Within DFT (r2SCAN), the 99Ru Mössbauer spectrum of Rh3 Ru1 V2 (space group P2/m, no. 10) is found to have a Ru isomer shift δ (vs. Ru metal) of 0.00 mm/s, a Mössbauer quadrupole coupling of ruthenium of -0.24 mm/s, a V_zz at the Ru nucleus of -3.16 ×10²¹ V/m² and an electric field gradient asymmetry η at the ruthenium nucleus of 0.54.